{"compound": "InSe (indium monoselenide)", "space_group": "I4/mmm, #139", "method": "r2SCAN+rVV10", "volume [Å³/atom]": 24.6}
{"compound": "Hf2ZnAl", "space_group": "Amm2", "method": "r2SCAN", "mean Bader basin volume (Hf) [Å³]": 17.7, "mean Bader basin volume (Zn) [Å³]": 21.0, "mean Bader basin volume (Al) [Å³]": 17.6}
{"compound": "Sc6MoSb2", "space_group": "P-62m", "method": "r2SCAN", "states at Fermi level with spin-orbit coupling [per eV per atom]": 0.40}
{"compound": "Al5O6(BO3)", "space_group": "Cmc21", "system": "holes", "method": "r2SCAN + spin-orbit coupling", "remark": "The holes are so heavy that they may hop rather than move in bands, which the calculation assumes", "Seebeck coefficient at 300 K (doping 1e+18 per cm³) [μV/K]": 767, "Seebeck coefficient at 300 K (doping 1e+19 per cm³) [μV/K]": 568, "Seebeck coefficient at 300 K (doping 1e+20 per cm³) [μV/K]": 369, "Seebeck coefficient at 300 K (doping 1e+21 per cm³) [μV/K]": 167}